Calculated properties

Formula; Symmetry; Functional; Result
Pb2YNbO6; C2/m; r2SCAN; conventional cell volume (20 atoms) 287.8 Å³
Ac3MgAgAs4; R3m; r2SCAN+rVV10; "conventional cell volume (hexagonal axes, 27 atoms) 770.9 Å³; volume per atom 28.55 Å³"
CaHf3O8Sr; Cm, No. 8; r2SCAN; "conventional cell volume 379.7 Å³; number of formula units Z 2"
HeHg3; P63/mmc, No. 194; HSE06+D3; "conventional cell volume 185.6 Å³; number of formula units Z 2"